Simulation summary

When SrBi2O6 (P-31m) is calculated with SCAN, the unit cell volume is 144.4 Å³ and the number of atoms in the cell is 9.
We ran DFT (PBE) on CuSO4 (F-43m) and found that its unit cell volume is 493.9 Å³ and its number of formula units Z is 4.
When tetragonal ZnCoHfSc (P4mm, No. 99) is calculated with DFT (PBEsol), the unit cell volume is 65.31 Å³ and the number of formula units Z is 1.
We ran r2SCAN meta-GGA on orthorhombic CdHg2SeS2 (Cmc21, No. 36) and found that its unit cell volume is 646.6 Å³, its number of atoms in the cell is 24 and its volume per atom is 26.94 Å³.
We ran r2SCAN meta-GGA on tetragonal Ta2Ba3O7 (I4/mmm, No. 139) and found that its unit cell volume is 361.0 Å³ and its number of atoms in the cell is 24.
We ran r²SCAN+rVV10 on rhombohedral LaHCl (R-3m, No. 166) and found that its unit cell volume (hexagonal axes) is 400.1 Å³ and its number of atoms in the cell is 18.
When tetragonal Co9CeGe4 (I4/mcm, No. 140) is calculated with r2SCAN meta-GGA, the unit cell volume is 739.8 Å³ and the number of atoms in the cell is 56.
When triclinic Y7Li3Ge2S8 (P1, No. 1) is calculated with HSEsol, the unit cell volume (Z = 1) is 427.4 Å³.
We ran r²SCAN+D4 on In2Al2PSb2As (Pmm2) and found that its unit cell volume (8 atoms) is 221.6 Å³.
We ran DFT (PBEsol) on hexagonal OsB and found that its unit cell volume is 20.42 Å³, its number of atoms in the cell is 2 and its volume per atom is 10.21 Å³.
We ran DFT (PBEsol) on rhombohedral MoLi2NaF6 (R-3, No. 148) and found that its unit cell volume (hexagonal axes, 30 atoms) is 361.4 Å³ and its volume per atom is 12.05 Å³.
When tetragonal ZnAgAu2Sc2Mg2 (P-4m2, No. 115) is calculated with HSE06 hybrid DFT, the unit cell volume (8 atoms) is 147.8 Å³.
When rhombohedral Ti5N4S (R-3m, No. 166) is calculated with DFT (PBEsol), the unit cell volume (hexagonal axes) is 309.0 Å³, the number of formula units Z is 3 and the volume per atom is 10.30 Å³.
When hexagonal AlAg5 (P-62m, No. 189) is calculated with PET-OMat-S (machine-learned potential), the unit cell volume is 104.3 Å³, the number of formula units Z is 1 and the volume per atom is 17.38 Å³.
We ran r²SCAN+rVV10 on orthorhombic MoO2Cl2 (Fmm2, No. 42) and found that its unit cell volume (Z = 4) is 417.2 Å³.
We ran GFN1-xTB (tight binding) on rhombohedral Ga5P4As (R3m, No. 160) and found that its unit cell volume (hexagonal axes) is 683.1 Å³, its number of formula units Z is 3 and its volume per atom is 22.77 Å³.